At₃CaCs (Cmcm)
functional: PBEsol
static dielectric constant: 7.5

Al₃CuP₂Se₂ (P4̄m2), at 600 K
functional: r²SCAN
frequency below which heat is carried in 100 nm grains (50%): 98 cm-1
frequency below which heat is carried in 100 nm grains (90%): 307 cm-1

KLiZnH4 (P63)
functional: r²SCAN
mean Bader basin volume (K): 22.0 Å³
mean Bader basin volume (Li): 3.9 Å³
mean Bader basin volume (Zn): 17.9 Å³
mean Bader basin volume (H): 13.3 Å³

Cu₃SiTe₄ (I4̄2m), (001) face
functional: r²SCAN
surface energy: 0.37 J/m²

α-aluminium oxide, In replacing Al (In_Al)
functional: DD-RSH-CAM
transition level above valence band (0/-2): 8.90 eV
transition level below conduction band (0/-2): 1.16 eV

HgS₂TeZn₂ (Imm2), (100) face, 8.0 Å film
functional: SG4
surface electron affinity: 3.85 eV

P-3m1 CaMg2Bi2(0001) on P-4m2 AlGaAs2(001) [zincblende (100)]
functional: r2SCAN+rVV10
work of separation: 1.02 J/m²
shortest distance across: 2.54 Å
interface dipole: -1.19 eV

cubic TaN(100) with a K(110) overlayer, lattice match 2
functional: r2SCAN+rVV10
work of separation: 0.567 J/m²
shortest distance across: 2.82 Å
contact potential: -0.589 eV

cubic boron nitride, Mg replacing B complexed with Si replacing B (Mg_B–Si_B)
functional: r²SCAN
binding energy (positive if they attract) (Mg_B(0) + Si_B(+1) → Mg_B–Si_B(+1)): 0.30 eV
binding energy (positive if they attract) (Mg_B(-1) + Si_B(+1) → Mg_B–Si_B(0)): 0.77 eV

TlLaCr2O8 (P4/nnc)
functional: r²SCAN
electron mass (in the ab plane): 3.4 m_e
electron mass (along c): 3.2 m_e

Sr2Ni2Ge (R-3m)
functional: r2SCAN+rVV10
mean Bader basin volume (Sr): 35.8 Å³
mean Bader basin volume (Ni): 19.0 Å³
mean Bader basin volume (Ge): 21.2 Å³

CaLa2Ni6Pt3 (R-3m)
functional: r2SCAN with spin–orbit coupling
magnetic anisotropy constant: 1.56 MJ/m³
magnetic anisotropy energy: 0.32 meV per magnetic atom
spin magnetisation: 0.11 T

N₃VZn₂ (Cmc2₁), vacancy on the vanadium sublattice (v_V)
functional: r2SCAN with HSE06 band edges
zero phonon line (hole capture at charge +2): 1.39 eV
relaxation energy (hole capture at charge +2): 0.61 eV
mean phonon energy (hole capture at charge +2): 83 meV
lower bound on the Huang Rhys factor (hole capture at charge +2): 7.3
classical barrier to nonradiative capture (hole capture at charge +2): 0.25 eV
emission peak if radiative (hole capture at charge +2): 0.78 eV

beta-nickel monoaluminide, single Al ↔ Ni site swap, charge: 0
functional: r²SCAN
energy to exchange two nearby atoms: 2.38 eV

CrGa₆Ti₁₁ (P3̄1m)
functional: PBEsol+DMFT at 600 K with a fixed double counting
magnetic ions' share of the states at the poorer edge of the gap by DMFT, taken as 0 if there is no gap or a wide band sets it: 0.00 %

AlB₂BiO₆ (C2), at 300 K
functional: r²SCAN
median speed (heat carriers along the worst direction): 1.4 km/s